| Crystal | Symmetry | System | Method | Remark | Result |
|---|---|---|---|---|---|
| Cr1 Fe1 O8 V2 | C2/m | - | r²SCAN+U | - | effective electron mass at 8° to the a direction 37 m₀; electron mass parallel to the b-axis 43 m₀ |
| Cr2 O14 P4 Sr1 | P-1 | - | r²SCAN+U | - | shear modulus of elasticity 52.4 GPa; Young modulus 130 GPa; Poisson ratio (ν) 0.24; crystallographic density D_x 3.58 g/cm3; bulk modulus of elasticity 77.5 GPa; universal anisotropic index 1.3 |
| Pb1 Se2 Sr1 | P4/mmm | - | r²SCAN | - | lowest zone-centre optic mode frequency (negative when imaginary) 14.13 cm⁻¹ |
| Al1 F8 In2 Y1 | P-1 | - | SCAN+rVV10 | doubtful: it includes the strain energy of another functional's geometry | E_form -3.40 eV atom⁻¹ |
| Dy1 In3 Mg2 | Cmmm | - | GGA-PBEsol | - | V/N 23.2 Å3/atom |
| Ca16AlSn14TaO48 | P-1 | no spin | r²SCANh | - | computed band-gap energy 4.26 eV |
| Sc3RuGa2Al3 | P-62m | - | HSE | - | computed band-gap energy 0.00 eV |
| Al1 Cs6 K3 Sb4 | P63/mmc | 121Sb Mössbauer parameters | r²SCAN+rVV10 | - | mean isomer shift δ with respect to InSb 0.93 mm/s |
| ThZr2Sn | Cmcm | - | r²SCAN | - | V_zz(Th) -3.63 ×10²¹ V/m²; EFG asymmetry parameter η at the Th site 0.06; Th quadrupolar coupling constant C_Q (absolute value) 273 MHz; Th NQR frequency ν_NQR (highest line) 81.9 MHz |
| Mg1 Mn2 Na1 O4 | P-1 | - | r²SCAN+U | - | energy above the convex hull 33 meV/atom; crystallographic density D_x 4.43 g/cm3 |
| LaMoO4Br | Pc | - | r²SCAN | - | pressure derivative of the band gap 45.1 meV/GPa; computed hydrostatic deformation potential of the gap (dE_g/dlnV) -3.12 eV; computed volume deformation potential of the minimum direct band gap -3.12 eV; bulk modulus of elasticity 69.1 GPa |
| O13 Sr2 Ti6 | C2/m | - | r²SCAN+U | - | max. phonon frequency 902 cm⁻¹; highest zone-center longitudinal optical phonon frequency 902 cm⁻¹; phonon band center 356 cm⁻¹; Debye temp. (from avg. phonon frequency) 683 K; maximum phonon gap 0 cm⁻¹; E_ZPE 66.2 meV/atom |
| O6 P2 Pt1 | Pmna | - | r²SCAN | without LO-TO splitting | highest-frequency Γ mode without LO–TO splitting 1222 cm⁻¹ |
| Cu1 Fe16 Hf3 Ti4 | P-43m | double counting: fixed, bands: r2scan, kelvin: 600 | r²SCAN+DMFT at 600 K with a fixed double counting, paramagnetic | - | PM-state E_gap (DMFT) 0.0 eV; largest long-lived local moment of the paramagnet along a single axis from dynamical mean-field theory 0.82 μ_B; maximum DMFT instantaneous local moment √⟨m_z²⟩ 1.96 μ_B |
| Al1 Fe2 Ge1 | P4/mmm | - | r²SCAN | - | Fermi-level density of states 0.73 per eV per atom |
| Ni9 Sb2 V1 | P4/mmm | - | r²SCAN | - | d(log moment)/d(log volume) 4.22; bulk modulus of elasticity 196 GPa |